[r2SCAN] Ge₂SiV₅ (space group I4/mcm): electric field gradient V_zz at Ge = 7.59 ×10²¹ V/m², asymmetry parameter of the electric field gradient at Ge = 0.45, Ge quadrupolar coupling constant C_Q (absolute value) = 36.0 MHz, highest nuclear quadrupole resonance frequency of germanium = 5.90 MHz, electric field gradient V_zz at Si = 2.46 ×10²¹ V/m², asymmetry parameter of the electric field gradient at Si = 0.00
[r2SCAN] Al₁₂La₄Pt (space group Im-3m): electric field gradient V_zz at La = 6.32 ×10²¹ V/m², asymmetry parameter of the electric field gradient at La = 0.00, La quadrupolar coupling constant C_Q (absolute value) = 31.5 MHz, highest nuclear quadrupole resonance frequency of lanthanum = 6.75 MHz, electric field gradient V_zz at Pt = 0.00 ×10²¹ V/m²
[r2SCAN] AuLaN (space group P4/nmm): electric field gradient V_zz at La = 8.37 ×10²¹ V/m², asymmetry parameter of the electric field gradient at La = 0.00, La quadrupolar coupling constant C_Q (absolute value) = 41.7 MHz, highest nuclear quadrupole resonance frequency of lanthanum = 8.93 MHz, electric field gradient V_zz at N = 5.19 ×10²¹ V/m², asymmetry parameter of the electric field gradient at N = 0.00
[r²SCAN+rVV10] Bi₃La (space group I4/mmm): electric field gradient V_zz at La = 4.30 ×10²¹ V/m², asymmetry parameter of the electric field gradient at La = 0.00, La quadrupolar coupling constant C_Q (absolute value) = 21.4 MHz, highest nuclear quadrupole resonance frequency of lanthanum = 4.59 MHz
[r²SCAN+rVV10] AgBr₆U (space group P-31m): electric field gradient V_zz at Ag = 1.19 ×10²¹ V/m², asymmetry parameter of the electric field gradient at Ag = 0.01, electric field gradient V_zz at Br = -12.1 ×10²¹ V/m², asymmetry parameter of the electric field gradient at Br = 0.64, Br quadrupolar coupling constant C_Q (absolute value) = 90.0 MHz, highest nuclear quadrupole resonance frequency of bromine = 48.0 MHz
[r2SCAN] LiCaGaN2 (space group P21/c): electric field gradient V_zz at Li = 0.151 ×10²¹ V/m², asymmetry parameter of the electric field gradient at Li = 0.77, Li quadrupolar coupling constant C_Q (absolute value) = 0.146 MHz, highest nuclear quadrupole resonance frequency of lithium = 0.080 MHz, electric field gradient V_zz at Ca = -2.06 ×10²¹ V/m², asymmetry parameter of the electric field gradient at Ca = 0.87
[r2SCAN] Mn2Pd3Ga (space group Cmmm): electric field gradient V_zz at Ga = -2.36 ×10²¹ V/m², asymmetry parameter of the electric field gradient at Ga = 0.46, Ga quadrupolar coupling constant C_Q (absolute value) = 9.75 MHz, highest nuclear quadrupole resonance frequency of gallium = 5.04 MHz
[r2SCAN] C₂InSiZr₄ (space group P-6m2): electric field gradient V_zz at In = -25.9 ×10²¹ V/m², asymmetry parameter of the electric field gradient at In = 0.00, In quadrupolar coupling constant C_Q (absolute value) = 483 MHz, highest nuclear quadrupole resonance frequency of indium = 80.5 MHz, electric field gradient V_zz at Si = -8.89 ×10²¹ V/m², asymmetry parameter of the electric field gradient at Si = 0.00
[r2SCAN] AlMo₆Si (space group Pm-3): electric field gradient V_zz at Mo = 7.94 ×10²¹ V/m², asymmetry parameter of the electric field gradient at Mo = 0.46, Mo quadrupolar coupling constant C_Q (absolute value) = 4.22 MHz, highest nuclear quadrupole resonance frequency of molybdenum = 1.22 MHz, electric field gradient V_zz at Al = 0.00 ×10²¹ V/m², electric field gradient V_zz at Si = 0.00 ×10²¹ V/m²
[r2SCAN] GeNb₂V₃ (space group P6₃/mmc): electric field gradient V_zz at Nb = -4.36 ×10²¹ V/m², asymmetry parameter of the electric field gradient at Nb = 0.00, Nb quadrupolar coupling constant C_Q (absolute value) = 33.7 MHz, highest nuclear quadrupole resonance frequency of niobium = 5.62 MHz, electric field gradient V_zz at V = 1.22 ×10²¹ V/m², asymmetry parameter of the electric field gradient at V = 0.81
[r2SCAN] Cs3Zn2PaO6 (space group P-3m1): electric field gradient V_zz at Zn = 22.7 ×10²¹ V/m², asymmetry parameter of the electric field gradient at Zn = 0.00, Zn quadrupolar coupling constant C_Q (absolute value) = 66.8 MHz, highest nuclear quadrupole resonance frequency of zinc = 20.1 MHz, electric field gradient V_zz at Pa = -11.4 ×10²¹ V/m², asymmetry parameter of the electric field gradient at Pa = 0.00
[r2SCAN] NbPd₃Pt₄ (space group I4/mmm): electric field gradient V_zz at Nb = -3.64 ×10²¹ V/m², asymmetry parameter of the electric field gradient at Nb = 0.00, Nb quadrupolar coupling constant C_Q (absolute value) = 28.2 MHz, highest nuclear quadrupole resonance frequency of niobium = 4.70 MHz
[r2SCAN] GaPtRhTi (space group I-4m2): electric field gradient V_zz at Ti = -1.14 ×10²¹ V/m², asymmetry parameter of the electric field gradient at Ti = 0.00, Ti quadrupolar coupling constant C_Q (absolute value) = 6.80 MHz, highest nuclear quadrupole resonance frequency of titanium = 1.46 MHz, electric field gradient V_zz at Rh = -2.50 ×10²¹ V/m², asymmetry parameter of the electric field gradient at Rh = 0.00
[r2SCAN] Na₂O₆Rh₃ (space group C2/m): electric field gradient V_zz at Na = -0.48 ×10²¹ V/m², asymmetry parameter of the electric field gradient at Na = 0.14, Na quadrupolar coupling constant C_Q (absolute value) = 1.21 MHz, highest nuclear quadrupole resonance frequency of sodium = 0.607 MHz
[r2SCAN] N₄YZr₄ (space group I4/m): electric field gradient V_zz at N = 0.31 ×10²¹ V/m², asymmetry parameter of the electric field gradient at N = 0.52, N quadrupolar coupling constant C_Q (absolute value) = 0.155 MHz, highest nuclear quadrupole resonance frequency of nitrogen = 0.137 MHz
[r2SCAN] BaLaScO4 (space group I4mm): electric field gradient V_zz at Ba = -10.9 ×10²¹ V/m², asymmetry parameter of the electric field gradient at Ba = 0.00, Ba quadrupolar coupling constant C_Q (absolute value) = 62.4 MHz, highest nuclear quadrupole resonance frequency of barium = 31.2 MHz, electric field gradient V_zz at La = -14.3 ×10²¹ V/m², asymmetry parameter of the electric field gradient at La = 0.00
[r²SCAN+rVV10] BaPtSb (space group I41md): electric field gradient V_zz at Ba = -1.87 ×10²¹ V/m², asymmetry parameter of the electric field gradient at Ba = 0.74, Ba quadrupolar coupling constant C_Q (absolute value) = 10.7 MHz, highest nuclear quadrupole resonance frequency of barium = 5.80 MHz, electric field gradient V_zz at Sb = -10.6 ×10²¹ V/m², asymmetry parameter of the electric field gradient at Sb = 0.29
[r2SCAN] KNaSeO4 (space group I-4): electric field gradient V_zz at K = 1.97 ×10²¹ V/m², asymmetry parameter of the electric field gradient at K = 0.00, K quadrupolar coupling constant C_Q (absolute value) = 2.87 MHz, highest nuclear quadrupole resonance frequency of potassium = 1.44 MHz, electric field gradient V_zz at Na = 0.65 ×10²¹ V/m², asymmetry parameter of the electric field gradient at Na = 0.00
[r2SCAN] AuO₄Sb (space group Cc): electric field gradient V_zz at Sb = -19.6 ×10²¹ V/m², asymmetry parameter of the electric field gradient at Sb = 0.74, Sb quadrupolar coupling constant C_Q (absolute value) = 257 MHz, highest nuclear quadrupole resonance frequency of antimony = 71.0 MHz
[r2SCAN] Mg4NiIrIn2 (space group P-6m2): electric field gradient V_zz at Ni = -0.48 ×10²¹ V/m², asymmetry parameter of the electric field gradient at Ni = 0.00, Ni quadrupolar coupling constant C_Q (absolute value) = 1.87 MHz, highest nuclear quadrupole resonance frequency of nickel = 0.936 MHz
[r2SCAN] Ti6PtAu (space group Pm-3): electric field gradient V_zz at Ti = 3.97 ×10²¹ V/m², asymmetry parameter of the electric field gradient at Ti = 0.52, Ti quadrupolar coupling constant C_Q (absolute value) = 23.7 MHz, highest nuclear quadrupole resonance frequency of titanium = 4.93 MHz
[r2SCAN] C₃Nb₄P₃Ti₂ (space group C2/c): electric field gradient V_zz at Ti = -0.62 ×10²¹ V/m², asymmetry parameter of the electric field gradient at Ti = 0.13, Ti quadrupolar coupling constant C_Q (absolute value) = 3.69 MHz, highest nuclear quadrupole resonance frequency of titanium = 0.788 MHz
[r2SCAN] NaTlCeF6 (space group P-31c): electric field gradient V_zz at Ce = 11.3 ×10²¹ V/m², asymmetry parameter of the electric field gradient at Ce = 0.00, electric field gradient V_zz at F = 2.40 ×10²¹ V/m², asymmetry parameter of the electric field gradient at F = 0.39
[r²SCAN+rVV10] RhGeSe4 (space group C2/m): electric field gradient V_zz at Rh = 2.63 ×10²¹ V/m², asymmetry parameter of the electric field gradient at Rh = 0.87, electric field gradient V_zz at Ge = -4.08 ×10²¹ V/m², asymmetry parameter of the electric field gradient at Ge = 0.58, Ge quadrupolar coupling constant C_Q (absolute value) = 19.4 MHz, highest nuclear quadrupole resonance frequency of germanium = 3.14 MHz
[r2SCAN] ordered Ni₃Ge₀.₅Si₀.₅ (space group P4/mmm): electric field gradient V_zz at Ge = 0.97 ×10²¹ V/m², asymmetry parameter of the electric field gradient at Ge = 0.00, Ge quadrupolar coupling constant C_Q (absolute value) = 4.60 MHz, highest nuclear quadrupole resonance frequency of germanium = 0.767 MHz, electric field gradient V_zz at Si = -0.34 ×10²¹ V/m², asymmetry parameter of the electric field gradient at Si = 0.00
[r2SCAN] Li7Ba2CuN4 (space group Imm2): electric field gradient V_zz at Cu = -8.47 ×10²¹ V/m², asymmetry parameter of the electric field gradient at Cu = 0.20, Cu quadrupolar coupling constant C_Q (absolute value) = 45.0 MHz, highest nuclear quadrupole resonance frequency of copper = 22.7 MHz
[r²SCAN+rVV10] Ca₂GaRu (space group R3m): electric field gradient V_zz at Ga = 11.8 ×10²¹ V/m², asymmetry parameter of the electric field gradient at Ga = 0.00
[r2SCAN] LiO₁₂Te₂V₃ (space group P-1): electric field gradient V_zz at Li = -0.149 ×10²¹ V/m², asymmetry parameter of the electric field gradient at Li = 0.86, Li quadrupolar coupling constant C_Q (absolute value) = 0.145 MHz, highest nuclear quadrupole resonance frequency of lithium = 0.081 MHz
[r2SCAN] Y2ZrCu (space group P4/mmm): electric field gradient V_zz at Cu = -1.65 ×10²¹ V/m², asymmetry parameter of the electric field gradient at Cu = 0.00, Cu quadrupolar coupling constant C_Q (absolute value) = 8.78 MHz, highest nuclear quadrupole resonance frequency of copper = 4.39 MHz
[r2SCAN] BiCmO₃ (space group C2/m): electric field gradient V_zz at Bi = -41.5 ×10²¹ V/m², asymmetry parameter of the electric field gradient at Bi = 0.11, Bi quadrupolar coupling constant C_Q (absolute value) = 424 MHz, highest nuclear quadrupole resonance frequency of bismuth = 70.5 MHz
[r²SCAN+rVV10] Nb₂SnTe₄ (space group P2₁/c): electric field gradient V_zz at Sn = -33.7 ×10²¹ V/m², asymmetry parameter of the electric field gradient at Sn = 0.72
[r²SCAN+rVV10] AlBaCaPt (space group R3m): electric field gradient V_zz at Ba = -10.5 ×10²¹ V/m², asymmetry parameter of the electric field gradient at Ba = 0.00, Ba quadrupolar coupling constant C_Q (absolute value) = 60.1 MHz, highest nuclear quadrupole resonance frequency of barium = 30.1 MHz, asymmetry parameter of the electric field gradient at Ca = 0.00